When Rb3FeS3 in P21/c is calculated with r2SCAN+rVV10, the maximum spin moment within an atomic sphere is 3.50 μ_B and the stabilization energy of the best altermagnetic state over the best competing magnetic state is -147 meV per magnetic atom.

When MnIr2 in Cm is calculated with DFT (r2SCAN), the elastic stiffness C46 is 19.3 GPa.

We ran r2SCAN+rVV10 on SnGeS2 in #31 and found that its energy above hull (E_hull) is 24 meV/atom, its atomisation energy per atom is 3.81 eV/atom, its theoretical density is 4.67 g cm⁻³ and its spin-orbit-corrected formation energy per atom is -0.385 eV/atom.

When InMo3N5 in P31m is calculated with DFT (r2SCAN), the volume per atom is 11.1 Å³/atom.

Experimentally, Mg2SiO4 (forsterite, olivine, Pnma) has a band gap of 8.8 eV (approximate). When magnesium orthosilicate (Mg2SiO4) in #65 is calculated with DFT (r2SCAN), the calculated band-gap energy is 6.02 eV.

We ran hybrid DFT (HSE06) on KGaI4 in P21/c and found that its high-frequency dielectric constant is 3.47, its refr. index is 1.86, its birefringence magnitude is 0.041, its reflectivity below the band gap is 0.091 and its electronic polarizability αe is 27.0 Å³ per formula unit.

When LiSbOS in #29 is calculated with r2SCAN+rVV10 shifted to the HSE06 gap, the refractive index na at 589 nm is 3.03, the RI at 589 nm (along b) is 2.13 and the index of refraction along c at a wavelength of 589 nm is 3.53.

We ran r2SCAN+rVV10 on Cs2SiSe4 in #12 and found that its elastic stiffness C46 is -0.8 GPa.

When Na4VO4(OH) in #62 is calculated with DFT (r2SCAN), the F_vib(50 K) is 80 meV/atom, the F_vib(100 K) is 78 meV/atom, the F_vib(200 K) is 66 meV/atom, the F_vib(298 K) is 47 meV/atom, the F_vib(600 K) is -49 meV/atom and the F_vib(1000 K) is -230 meV/atom.

We ran r2SCAN+U+rVV10 on CrSO4·5H2O in #2 and found that its elastic stiffness C44 is 11.8 GPa, its elastic stiffness C55 is 18.5 GPa, its elastic stiffness C66 is 18.3 GPa, its elastic stiffness C14 is 0.7 GPa, its elastic stiffness C15 is -1.6 GPa and its elastic stiffness C16 is 4.5 GPa.

We ran hybrid DFT (HSE06) on a neutral Ni antisite on the Ti site (15-fold site) in Ti10NiSnSb4 in #5 (simulation box of 32 atoms) and found that its density of states within about 0.4 eV of the Fermi energy is 0.609 states/eV per atom.

We ran r2SCAN+rVV10 on a Mg (0001)/LaTe (100) stack and found that its W_sep is 0.786 J/m2, its minimum interfacial distance is 2.99 angstrom and its ΔΦ (film relative to the substrate) is 1.09 eV.

When cubic NaTaO3 in Pm-3m is calculated with DFT (r2SCAN), the energy separation between the two highest valence bands is 0.00 eV.

When C6H13NO4 in P2/c is calculated with r2SCAN+rVV10 shifted to the HSE06 gap, the zero-frequency electronic refractive index is 1.51, the high-frequency dielectric constant is 2.27, the refractive index at 589 nm is 1.52, the long-wavelength Δn is 0.132, the optical birefringence at 589 nm is 0.141 and the Abbe's number is 64.

When TaW3 in P4/mmm is calculated with AM05, the density of states within about 0.2 eV of the Fermi energy is 0.375 states/eV per atom and the average Fermi velocity is 7.792 10⁵ m/s.

When NaLi4ReO6 in C2/m is calculated with DFT (r2SCAN), the volume per atom is 9.3 Å³/atom.

When Ba3CaF8 in I4/mmm is calculated with DFT (r2SCAN), the isochoric specific heat capacity (298 K) is 0.456 kJ/(kg K).

We ran DFT (r2SCAN) on Al5O3N3 in #25 (evaluated at temperature T = 300 K) and found that its third-order force as a percentage of the second-order force for classical thermal displacements is 13, its 4ph percentage of the scattering rate of heat-carrying modes is 5 and its tunnelling contribution as a percentage of thermal conductivity is 0.00.

We ran DFT (r2SCAN) on the (100) surface of Ac3S4 in I-43d and found that its surface energy σ is 0.68 J/m2.

When SrAl2 in #74 is calculated with DFT (r2SCAN), the Al–Al nearest-neighbor distance is 2.77 angstrom and the distance between the nearest strontium and aluminum atoms is 3.25 angstrom.

We ran DFT (r2SCAN) on MgNi4Al3 in #123 and found that its E_f is -0.55 eV/atom.

We ran r2SCAN+rVV10 on Ra6S5 in #12 and found that its 3p orbital population per S atom (occupied states) is 5.5 and its occupied S 3p band center relative to the Fermi level is -3.49 eV.

We ran DFT (r2SCAN) on johachidolite CaAlB3O7 (evaluated at temperature T = 600 K) and found that its lattice thermal conductivity along the a axis within a single 100 nm grain is 4.7 W m-1 K-1, its lattice thermal conductivity along the b axis within a single 100 nm grain is 5.5 W m-1 K-1 and its lattice thermal conductivity κL of an individual 100 nm crystallite along the c axis is 4.2 W m-1 K-1.

We ran DFT (PBEsol) on Ag2BeSiTe4 in #82 (temperature: 300) and found that its κL in the highest-conductivity direction (BTE, PBEsol, 300 K) is 2.29 W m-1 K-1, its average lattice thermal conductivity of the isotopically pure crystal at 300 K (BTE, PBEsol) is 2.18 W m-1 K-1, its PBEsol-BTE ratio of four-phonon to total scattering for heat-transporting modes at T = 300 K is 21.3 %, its thermal-conductivity-weighted median phonon mean free path Λ50 at 300 K (Boltzmann transport, PBEsol) is 61.9 nm, its phonon thermal conductivity in the a direction at 300 K from the BTE with PBEsol force constants is 2.29 W m-1 K-1 and its PBEsol phonon thermal conductivity in the b direction at 300 K from Boltzmann transport theory is 2.29 W m-1 K-1.